Hf2SiGeO8 (I-4m2, No. 119) by LDA → unit cell volume 261.2 Å³, number of formula units Z 2
face-centered cubic Au by PBEsol → unit cell volume (4 atoms) 67.78 Å³, volume per atom 16.94 Å³
AlSiP (Cm, No. 8) by HSE06 → unit cell volume (Z = 4) 245.8 Å³
Zn4Cd3InGa4 (I4mm, No. 107) by r2SCAN → unit cell volume 451.8 Å³, number of atoms in the cell 24, volume per atom 18.83 Å³
LiAu2Sn (Fm-3m) by WC → unit cell volume (16 atoms) 286.3 Å³
Li3Pt2Bi2 (Pmn2_1, No. 31) by r2SCAN+rVV10 → unit cell volume (Z = 2) 258.4 Å³
CaB6O4N4 (Pbcn) by HSE06 → unit cell volume 603.0 Å³, number of atoms in the cell 60
α-GeTe by PBE → unit cell volume (hexagonal axes) 176.1 Å³, number of formula units Z 3, volume per atom 29.35 Å³
Ga5PAs3Sb (Imm2, No. 44) by PET-OMat-S (machine-learned potential) → unit cell volume 487.7 Å³, number of formula units Z 2, volume per atom 24.39 Å³
CsBiSeTe (Pmm2, No. 25) by PBE → unit cell volume (4 atoms) 206.3 Å³
NaY(CO3)2 (P-4m2) by r2SCAN → unit cell volume 178.2 Å³, number of atoms in the cell 10, volume per atom 17.82 Å³
CsHoZnSe3 (Cmcm, No. 63) by r2SCAN+rVV10 → unit cell volume 702.7 Å³, number of atoms in the cell 24
AgCuPbSiTe4 (I-4, No. 82) by HSEsol → unit cell volume 490.2 Å³, number of atoms in the cell 16, volume per atom 30.63 Å³
CeTiN2 (C2/m, No. 12) by r2SCAN → unit cell volume 202.9 Å³, number of atoms in the cell 16, volume per atom 12.68 Å³
Mg3ZnF8 (Pmmm, No. 47) by SevenNet-l3i5+D3(BJ) (machine-learned potential) → unit cell volume 135.6 Å³, number of atoms in the cell 12
Cs2BaCd2Te4 (C2/m) by r2SCAN → unit cell volume 766.1 Å³, number of formula units Z 2
SrPtGeSi2 (Fmm2) by MACE-MPA-0 (machine-learned potential) → unit cell volume 391.0 Å³, number of atoms in the cell 20
Nb5S4 (I4/m) by r2SCAN → unit cell volume 311.4 Å³, number of atoms in the cell 18
AuIn (P2_1/m, No. 11) by rev-vdW-DF2 → unit cell volume (Z = 2) 85.35 Å³
L10 MnPd (P4/mmm, No. 123) by r2SCAN → unit cell volume (Z = 1) 29.76 Å³
Pd (Fm-3m) by r2SCAN+rVV10 → unit cell volume 58.89 Å³, number of atoms in the cell 4
W2MoS5Te (Cm) by GFN1-xTB (tight binding) → unit cell volume (18 atoms) 318.8 Å³
Ta5Nb2 (I4/mmm) by r2SCAN → unit cell volume 252.8 Å³, number of formula units Z 2
NaBa4Bi3O (I4/mcm, No. 140) by MACE-MPA-0 (machine-learned potential) → unit cell volume 1330 Å³, number of atoms in the cell 36
Hf8Ru3Pd (P4/mmm, No. 123) by MS0 → unit cell volume 218.6 Å³, number of formula units Z 1
ScGaTe2Se (P-3, No. 147) by r2SCAN+rVV10 → unit cell volume (30 atoms) 858.3 Å³, volume per atom 28.61 Å³
FeGaF6 (R-3, No. 148) by r2SCAN → unit cell volume (hexagonal axes, 24 atoms) 289.4 Å³, volume per atom 12.06 Å³
SrAl2HfO6 (R32) by PBEsol → unit cell volume (hexagonal axes) 304.1 Å³, number of formula units Z 3
Ni9Ge (P-1, No. 2) by r2SCAN → unit cell volume (10 atoms) 107.4 Å³
Na2TiO2S (C2/c, No. 15) by r2SCAN → unit cell volume (Z = 4) 409.9 Å³
Fe3Ge (Pm-3m, No. 221) by PBEsol → unit cell volume (4 atoms) 46.00 Å³, volume per atom 11.50 Å³
YIn4N5 (R-3m) by PBEsol → unit cell volume (hexagonal axes) 387.3 Å³, number of atoms in the cell 30, volume per atom 12.91 Å³